SevenNet-0 (machine-learned potential) predicts that Sc3TaCo4 (P4/mmm) has a formation energy of -0.39 eV per atom.
DFT-r2SCAN gives cubic Co1 Rh1 V6 (Pm-3, #200) an electrons per atom (filled shells, V 3d) of 4.0, a band centre from the Fermi level (filled shells, V 3d) of -1.87 eV, an electrons per atom (filled shells, Co 3d) of 7.8, a band centre from the Fermi level (filled shells, Co 3d) of -2.33 eV, an electrons per atom (filled shells, Rh 4d) of 8.2 and a band centre from the Fermi level (filled shells, Rh 4d) of -3.91 eV.
DFT-r2SCAN predicts that tetragonal Nb5 Pd1 Ta4 (P4/mmm, #123) has a states at Fermi level with spin-orbit coupling of 1.09 per eV per atom.
DFT (LDA) predicts that Ce7Ni3 (P63mc) (remark: it relaxed far from the starting structure) has a formation energy of -0.10 eV per atom.
DFT-PBEsol predicts that the tetragonal Ba5 Ga1 Zn4(110) surface (P4/mmm, #123) (d_slab = 8.5 Å) has a surface energy of 0.51 J/m².
a dielectric-dependent hybrid + spin-orbit coupling predicts that a BaZr0.5Ti0.5O3/KNbO3 heterostructure, strained to SrSnO3 (001) (remark: this method failed a lab check: barrier for electrons) has an electron barrier from the first layer into the second of -1.061 eV.
DFT-PBEsol gives monoclinic Co3 Cu1 Ni3 (Cm, #8) a magnetic moment of 0.96 μB per atom.
DFT-PBEsol gives triclinic As1 Ge1 Mg2 P3 Sn1 (P1, #1) a formation energy of -0.28 eV per atom.
r²SCAN+rVV10 predicts that melt-quenched amorphous Se-Ge-As (32 at.% Ge and 7 at.% As, balance Se) (remark: a learned potential made the glass) has a density of 4.291 g/cm³, a Young's modulus of 17.899 GPa, a mean coordination of 2.683, a mean bond length of 2.396 Å and a formation energy of -0.175 eV/atom.
DFT-r2SCAN predicts that orthorhombic In3 O1 Y6 (Cmc2_1, #36) has a formation energy of -0.98 eV per atom.
PBEsol+D3(BJ) gives hexagonal Ba1 H1 I1 O1 (P6_3mc, #186) a hole mass (harmonic mean over directions) of 1.127 m_e.
DFT-r2SCAN gives Hf2NbSi2 (P4/mbm) a quadrupole coupling size (Nb) of 10.5 MHz, a highest NQR line (Nb) of 1.76 MHz, a field gradient Vzz (Si) of 1.84 ×10²¹ V/m² and a field gradient's asymmetry (Si) of 0.70.
DFT-r2SCAN predicts that orthorhombic B3 Br1 O9 Sr5 (C222_1, #20) has a formation energy of -3.04 eV per atom.
DFT-r2SCAN predicts that rhombohedral B1 K1 S2 (R-3c, #167) has a computed band gap of 3.06 eV.
r²SCAN + spin-orbit coupling predicts that hole-type charge carriers in orthorhombic Cu1 In1 S4 Sn1 (Imma, #74) (remark: The undoped crystal's own electrons and holes change the coefficient by 10 μV/K or more up to 10¹⁸ per cm³ at 600 K and up to 10¹⁹ at 900 K, and the second set's often at heavier doping and lower temperature too. Those values, of which some even have their sign reversed, hang on the gap, and on giving electrons and holes the same relaxation time. r2SCAN usually makes a gap too narrow. HSE06 gives these bands a gap of 1.32 eV) has a highest power factor over relaxation time (300 K) of 38 ×10¹⁰ W/(m K² s), a highest power factor over relaxation time (600 K) of 49 ×10¹⁰ W/(m K² s) and a highest power factor over relaxation time (900 K) of 52 ×10¹⁰ W/(m K² s).
PET-OMat-S (machine-learned potential) predicts that CdHg4Zn3Te8 (R3m) has a formation energy of -0.30 eV per atom.
DFT-r2SCAN predicts that monoclinic Ag2 Cu2 O6 Te1 (C2/m, #12) (T = 600 K) has a lattice thermal conductivity of 2.8 W/(m K), an isotopically pure lattice thermal conductivity of 2.8 W/(m K), a lattice thermal conductivity in 100 nm grains of 2.4 W/(m K), a lattice thermal diffusivity of 1.0 mm²/s, an isochoric heat capacity of 2.83 MJ/(m³ K) and a heat capacity weighted anharmonic linewidth percent of frequency of 7.6.
PET-OMat-S+D3(BJ) (machine-learned potential) gives monoclinic Al3 As1 P1 Sb1 (Cm, #8) (+2.25% shear deformation between [010] and [001]) a lowest optical phonon at the zone centre (negative if imaginary) of 39.16 cm⁻¹.
As measured, Co0.25Ni0.75 (alloy, Fm-3m) has a saturation moment per atom of 0.89 μB. r²SCAN + spin-orbit coupling predicts that hexagonal Co1 Ni3 (P6_3/mmc, #194) has a magnetic anisotropy constant of 1.23 MJ/m³, a magnetic anisotropy energy of 0.081 meV per magnetic atom, a magnetic anisotropy field of 2.7 T, a magnetic hardness parameter of 1.10, a bound on the energy product of 255 kJ/m³ and a spin magnetisation of 1.13 T.
In the lab, Rh2O3 (R-3c) shows a density of 8.09 g/cm³ (corundum type). DFT-r2SCAN gives corundum-type Rh2O3 a density of 7.97 g/cm³, an energy above competing phases of 7 meV/atom and a cohesive energy of 4.77 eV/atom.
r²SCAN and HSE06 gives KGdMo2O8 (P-1) a strongest infrared line of 791 cm-1, a strongest infrared line's intensity of 1391 km/mol, a total infrared intensity of 8246 km/mol and a highest polar longitudinal frequency of 980 cm-1.
r²SCAN+U predicts that monoclinic Bi2 Co1 Ga1 O6 (Cm, #8) has an electrons per atom (filled shells, Bi 6s) of 1.8, a band centre from the valence band top (filled shells, Bi 6s) of -8.44 eV, an electrons per atom (filled shells, Bi 6p) of 1.3, a band centre from the valence band top (filled shells, Bi 6p) of -3.58 eV, an electrons per atom (filled shells, Co 3d) of 6.9 and a band centre from the valence band top (filled shells, Co 3d) of -4.40 eV.
DFT-r2SCAN gives monoclinic O7 P2 Pt1 (P2_1/c, #14) a vibrational free energy (50 K) of 98 meV/atom, a vibrational free energy (100 K) of 97 meV/atom, a vibrational free energy (200 K) of 91 meV/atom, a vibrational free energy (298 K) of 79 meV/atom, a vibrational free energy (600 K) of 11 meV/atom and a vibrational free energy (1000 K) of -128 meV/atom.
r²SCAN+rVV10 gives triclinic C18H36La2O18S6 (P-1, #2) a volume of 9.8 Å³ per atom.